Calculated properties

[LAK] TiAl2Si2 in #164: cell volume = 85.01 Å³, number of formula units Z = 1
[GGA-PBEsol] CoPd in #221: unit cell volume = 25.78 Å³, number of formula units Z = 1
[LDA] Ti3NbAl2 in #164: volume of the conventional unit cell (6 atoms) = 94.32 Å³, volume per atom = 15.72 Å³
[rigid-ion Morse (force field)] CuScSn2O6 in #146: volume of the conventional unit cell (hexagonal axes) = 347.1 Å³, number of atoms in the cell = 30